Computed values

* tetragonal Ru-Ni compound Ru3Ni in I4/mmm, at 2 GPa: PBEsol+DMFT Sommerfeld coefficient γ 17.428 mJ/(mol K²)
* A15 Cr3Ge: PBEsol+DMFT Sommerfeld coefficient γ 9.268 mJ/(mol K²)
* orthorhombic manganese tetraboride (MnB4) in Immm, +3% shear strain between [001] and [100]: PBEsol+DMFT Sommerfeld coefficient γ 10.845 mJ/(mol K²)
* trigonal WMo2S2Te4 in P3m1, +2% uniaxial strain along [11-20]: PBEsol+DMFT Sommerfeld coefficient γ 1.710 mJ/(mol K²)